First-principles data

hexagonal LaNiSb [P63/mmc, no. 194], (11-20)-oriented surface, 8.7 Å thick layer / WC / surface ionization energy: 3.62 eV
orthorhombic BaLaAuS3 [Pnma, no. 62] / r²SCAN+rVV10 / formation energy: -1.89 eV per atom
Si(110)/NiSi interface, with As segregation / r²SCAN with HSE06 band edges (remark: this method failed its lab check) / electron barrier: 0.31 eV / hole barrier: 0.80 eV
Pd3Sn2P [Cmc21] / r2SCAN meta-GGA / states at the Fermi level: 0.30 per eV per atom
monoclinic Ga7BN8 [Cm, no. 8] / r2SCAN meta-GGA / rms displacement along one axis at 298 K (Ga): 0.057 Å / rms displacement along one axis at 298 K (B): 0.066 Å / rms displacement along one axis at 298 K (N): 0.060 Å
SrGa2B2O7 [Cmcm], at 300 K / r2SCAN meta-GGA / frequency below which heat is carried (90%): 272 cm-1
tetragonal Hf3In4 [P4/mbm, no. 127] / r2SCAN meta-GGA / calculated band gap: 0.00 eV
tetragonal Ta4Cr [I4/m, no. 87] / r2SCAN meta-GGA / mean Bader basin volume (Ta): 17.6 Å³ / mean Bader basin volume (Cr): 13.7 Å³
trigonal CsAsTeO6 [P312, no. 149] / Boltzmann equation in r²SCAN / share of the lattice thermal conductivity that is tunnelling between modes at 300 K by the Boltzmann equation in r2SCAN: 2.06 % / ratio of the best direction's lattice thermal conductivity to the worst's at 300 K by the Boltzmann equation in r2SCAN: 7.09 / lattice thermal conductivity in its worst direction at 300 K by the Boltzmann equation in r2SCAN: 1.22 W/(m K) / mean width of the phonons, as a share of their frequency, at 300 K by the Boltzmann equation in r2SCAN: 1.12 % / mean lattice thermal conductivity in r2SCAN at 300 K: 6.2 W/(m K)
AlSc2In [Pmmm], on the lattice of MgSc2In / r2SCAN meta-GGA / lowest optical phonon at the zone centre (negative if imaginary): 114.5 cm⁻¹
monoclinic HgZn4S2Te3 [Cm, no. 8], (001) plane strained biaxially by -1.5% / r2SCAN meta-GGA / electron effective mass: 0.12 electron masses
tetragonal Y2Ti2Si2C [I4/mmm, no. 139] / r2SCAN meta-GGA / colour CIELAB (L*): 76 / colour CIELAB (a*): 1 / colour CIELAB (b*): 0.00 / colour CIELAB (C*): 1
hexagonal pentaniobium trisilicide, (0001)-oriented surface, outermost layer half a layer of Nb, subsurface Nb3Si3 / r2SCAN meta-GGA / surface energy: 2.03 J/m²
Fe2Pd3Pt2 [C2/m] / r2SCAN meta-GGA / field gradient Vzz (Fe): -1.83 ×10²¹ V/m² / field gradient's asymmetry (Fe): 0.66
Ba8AgAu5 [I-4] / r2SCAN meta-GGA / electrons per atom (filled shells, Ba 5p): 6.0 / band centre from the Fermi level (filled shells, Ba 5p): -14.53 eV / electrons per atom (filled shells, Ag 4d): 9.9 / band centre from the Fermi level (filled shells, Ag 4d): -5.17 eV / electrons per atom (filled shells, Au 5d): 9.9 / band centre from the Fermi level (filled shells, Au 5d): -4.75 eV
monoclinic Ca4Pt2In5 [P2/m, no. 10] / r2SCAN meta-GGA / unscreened plasma energy of free electrons: 4.84 eV / least unscreened plasma energy over polarisations: 4.21 eV / lowest plasmon: 11.39 eV / plasmonic quality −ε1/ε2 at 633 nm: 0.74 / sunlight absorbed by an opaque piece: 31 % / daylight through a 10 nm film: 34 %
monoclinic barium hexachloroplatinate [C2/c, no. 15], H at an interstitial site / r²SCAN+rVV10 with HSE06 band edges / zero phonon line (hole capture at charge 0): 2.19 eV / relaxation energy (hole capture at charge 0): 1.03 eV / mean phonon energy (hole capture at charge 0): 33 meV / classical barrier to nonradiative capture (hole capture at charge 0): 0.33 eV / emission peak if radiative (hole capture at charge 0): 1.16 eV / emission width at 300 K (hole capture at charge 0): 0.58 eV
C10H8BrSb3O2 [P21/m] / r²SCAN+D3(BJ) / density: 2.992 g/cm³ / mean distance to the nearest neighbour: 1.346 Å / lattice constant a: 8.436 Å / lattice constant b: 6.537 Å / lattice constant c: 12.32 Å / β of the conventional cell: 98.53 °
rhombohedral RuPd2Pt2 [R-3m, no. 166] / r2SCAN meta-GGA / plasma frequency: 6.23 eV / rms Fermi velocity: 3.86 ×10⁵ m/s / resistivity times mean free path: 5.72 ×10⁻¹⁶ Ω m² / lowest plasma frequency: 5.07 eV / highest plasma frequency: 6.74 eV / resistivity times mean free path along best axis: 4.86 ×10⁻¹⁶ Ω m²
trigonal CaLaPt2Ga2 [P-3m1, no. 164] / r2SCAN meta-GGA / permittivity at 633 nm (ε1): -5.6 / permittivity at 633 nm (ε2): 8.5
monoclinic Sc3MoN4 [P2/c, no. 13] / HSE06 with spin-orbit coupling where it matters, at 300 K (remark: without spin-orbit coupling) / density-of-states mass of the electrons in HSE06: 1.50 mₑ
La2Zr2O7(110) [Fd-3m] covered by NbRh3(110) [Pm-3m] / r²SCAN+rVV10 / shortest distance across: 2.02 Å / interface dipole: 1.35 eV
rhombohedral Co6Ta2O9(TeO3)2 [R32, no. 155] / r²SCAN+U+rVV10 / exfoliation energy: 19.9 meV/Å²
tetragonal CeAlGeO [P4/nmm, no. 129] / r2SCAN meta-GGA / magnetic moment: 0.24 μB per atom
rhombohedral NaLuO2 [R3m, no. 160] / PET-OMAD-S (machine-learned potential) / volume: 13.0 Å³ per atom
trigonal thallium tungstate [P-3m1, no. 164], hole carriers / r²SCAN with spin–orbit coupling / Seebeck coefficient at 300 K (doping 1e+18 per cm³): 698 μV/K / Seebeck coefficient at 300 K (doping 1e+19 per cm³): 499 μV/K / Seebeck coefficient at 300 K (doping 1e+20 per cm³): 301 μV/K / Seebeck coefficient at 300 K (doping 1e+21 per cm³): 106 μV/K
Ca3Ge5 [Cmcm] / r2SCAN meta-GGA / interband ε2 (0.5 eV): 30 / interband ε2 (0.75 eV): 31 / interband ε2 (1 eV): 23 / interband ε2 (1.25 eV): 19 / interband ε2 (1.5 eV): 19 / interband ε2 (2 eV): 19
CuMg2AlTe4 [I-4], (103) surface / r2SCAN meta-GGA / surface energy: 0.47 J/m²
monoclinic BaYAgSe3 [P21/m, no. 11] / r²SCAN+rVV10 / shear modulus: 25.6 GPa / Young's modulus: 64.9 GPa / Poisson ratio: 0.27 / density: 5.73 g/cm³ / hydrostatic bulk modulus: 45.2 GPa / universal anisotropy index: 0.78
rhombohedral Ti3Rh4Au [R-3m, no. 166] / r2SCAN meta-GGA / mean Bader basin volume (Ti): 9.2 Å³ / mean Bader basin volume (Rh): 18.1 Å³ / mean Bader basin volume (Au): 18.9 Å³
La4Sn5Si2 [Pmm2] / r2SCAN meta-GGA / density: 6.41 g/cm³ / energy above competing phases: 73 meV/atom / cohesive energy: 4.46 eV/atom / states at Fermi level: 0.44 per eV per atom
monoclinic Ba2Cu2HfSe5 [C2/m, no. 12], hole carriers / r²SCAN with spin–orbit coupling (remark: The undoped crystal's own electrons and holes change the coefficient by 10 μV/K or more up to 10¹⁸ per cm³ at 300 K, up to 10¹⁹ at 600 K and up to 10²⁰ at 900 K, and the second set's often at heavier doping and lower temperature too. Those values, of which some even have their sign reversed, hang on the gap, and on giving electrons and holes the same relaxation time. r2SCAN usually makes a gap too narrow. HSE06 gives these bands a gap of 0.67 eV) / Seebeck coefficient at 600 K (doping 1e+18 per cm³): -61 μV/K / Seebeck coefficient at 600 K (doping 1e+19 per cm³): 118 μV/K / Seebeck coefficient at 600 K (doping 1e+20 per cm³): 198 μV/K / Seebeck coefficient at 600 K (doping 1e+21 per cm³): 93 μV/K